First-principles data

When conduction electrons in trigonal InAlTeO6 (space group P-31c, no. 163) is calculated with r²SCAN + SOC, the maximum power factor divided by relaxation time at 300 K is 2.3 ×10¹⁰ W/(m K² s), the maximum power factor divided by relaxation time at 600 K is 6.2 ×10¹⁰ W/(m K² s) and the maximum power factor divided by relaxation time at 900 K is 11 ×10¹⁰ W/(m K² s).
When conduction electrons in triclinic BaSbSe2F (space group P-1, no. 2) is calculated with r²SCAN + SOC, the maximum power factor divided by relaxation time at 300 K is 7.5 ×10¹⁰ W/(m K² s), the maximum power factor divided by relaxation time at 600 K is 24 ×10¹⁰ W/(m K² s) and the maximum power factor divided by relaxation time at 900 K is 45 ×10¹⁰ W/(m K² s).
When hole carriers in orthorhombic BaP2O6 (space group P2_12_12_1, no. 19) is calculated with HSE06 + SOC (remark: The holes are so heavy that they may hop rather than move in bands, which the calculation assumes), the maximum power factor divided by relaxation time at 300 K is 10 ×10¹⁰ W/(m K² s), the maximum power factor divided by relaxation time at 600 K is 12 ×10¹⁰ W/(m K² s) and the maximum power factor divided by relaxation time at 900 K is 12 ×10¹⁰ W/(m K² s).
When hole carriers in monoclinic CsC2N5 (space group C2/c, no. 15) is calculated with r²SCAN + SOC (remark: The holes are so heavy that they may hop rather than move in bands, which the calculation assumes), the maximum power factor divided by relaxation time at 300 K is 8.1 ×10¹⁰ W/(m K² s), the maximum power factor divided by relaxation time at 600 K is 9.2 ×10¹⁰ W/(m K² s) and the maximum power factor divided by relaxation time at 900 K is 9.2 ×10¹⁰ W/(m K² s).